| compound | space group | case | theory | remark | median free path of the heat carriers [nm] | median group speed of heat-conducting phonon modes [km/s] | κ-weighted median phonon relaxation time [ps] |
|---|---|---|---|---|---|---|---|
| CuCdGaS3 | Cm | at 300 K | r2SCAN | - | 120 | 2.4 | 46 |
| HoSr2SbO6 | P21/c, no. 14 | T/K = 300 | r2SCAN | - | 31 | 2.9 | 10 |
| Ca2Zr3O8 | C2/m | at 300 K | r2SCAN | - | 44 | 3.4 | 12 |
| Cd2OSe | Pnma, no. 62 | T/K = 300 | r2SCAN | - | 4.7 | 1.5 | 3.4 |
| Cs2SiS3 | C2/m, no. 12 | T/K = 300 | r2SCAN+rVV10 | - | 9.4 | 1.7 | 5.0 |
| Al2MgTe4 | I-42m, no. 121 | T/K = 600 | r2SCAN+rVV10 | - | 23 | 1.8 | 12 |
| NiBr2 | R-3m | at 600 K | r2SCAN+U+rVV10 | - | 9.7 | 2.2 | 4.1 |
| Sn2MnY6S14 | P3, no. 143 | T/K = 300 | r2SCAN | - | 24 | 2.4 | 9.0 |
| CaBaGe | P4/nmm, no. 129 | T/K = 600 | r2SCAN | - | 2.1 | 1.7 | 1.5 |
| Y6Ca2BaO12 | P-6, no. 174 | T/K = 600 | r2SCAN | - | 5.8 | 2.9 | 2.0 |
| IrYBa3O6 | R-3c, no. 167 | T/K = 300 | r2SCAN | - | 30 | 2.5 | 12 |
| MgBa2S3 | Pnma, no. 62 | T/K = 300 | r2SCAN+rVV10 | - | 41 | 2.3 | 16 |
| BaSr2Ge3O9 | P-1 | at 600 K | r2SCAN | - | 9.0 | 2.2 | 3.7 |
| Fe2V4Si5 | Ibam, no. 72 | T/K = 300 | r2SCAN | - | 47 | 4.3 | 10 |
| GaZrHf | Fmmm, no. 69 | T/K = 600 | r2SCAN | - | 14 | 2.2 | 6.0 |
| TaFeLaCaO6 | Pc, no. 7 | T/K = 300 | r2SCAN+U | - | 34 | 2.8 | 9.2 |
| HoRbS2 | R-3m, no. 166 | T/K = 600 | r2SCAN+rVV10 | - | 13 | 2.0 | 6.1 |
| In2CaSe4 | Cccm, no. 66 | T/K = 300 | r2SCAN+rVV10 | - | 15 | 1.8 | 7.6 |
| TiCsBr3 | C2/m, no. 12 | T/K = 300 | r2SCAN+U+rVV10 | - | 3.7 | 1.4 | 2.3 |
| MoZnO4 | P21/c, no. 14 | T/K = 300 | r2SCAN | - | 11 | 2.0 | 5.6 |
| AgSbTeO6 | P-31c | at 600 K | r2SCAN | - | 3.3 | 2.2 | 1.3 |
| Sr3BO3P | P63/mmc, no. 194 | T/K = 300 | r2SCAN | - | 41 | 2.8 | 9.8 |
| Ba4GeP4 | P-43n | at 600 K | r2SCAN+rVV10 | - | 51 | 2.1 | 22 |
| Ti5Te4 | I4/m, no. 87 | T/K = 300 | r2SCAN | These force constants put the top of the spectrum at 262 cm⁻¹, where frozen waves give 276, so the fit is doubtful | 30 | 2.2 | 13 |
| PtGeS3 | C2/m, no. 12 | T/K = 600 | r2SCAN+rVV10 | - | 39 | 2.8 | 12 |
| NiZnSr3O6 | R-3c, no. 167 | T/K = 300 | r2SCAN+U | - | 32 | 3.2 | 8.6 |
| Lu2ZrO5 | Cmcm | at 300 K | r2SCAN | - | 84 | 2.8 | 24 |
| CrYTeO6 | P-31c, no. 163 | T/K = 300 | r2SCAN+U | - | 52 | 3.3 | 15 |
| Ba2Sb2O7 | Imma, no. 74 | T/K = 300 | r2SCAN | - | 14 | 2.4 | 5.4 |
| WLi6N4 | P42/nmc, no. 137 | T/K = 300 | r2SCAN | - | 56 | 3.8 | 13 |
| IrGaInO6 | P-31c, no. 163 | T/K = 300 | r2SCAN | - | 62 | 2.8 | 22 |
| MnZnAsO6 | P-31c, no. 163 | T/K = 300 | r2SCAN+U | - | 19 | 3.3 | 5.0 |